Simulation summary

Formula & Symmetry & Functional & Volume of the conventional unit cell [Å³] & Number of formula units Z \\
\hline
B2CO & P-4m2 & r²SCAN & 25.68 & 1 \\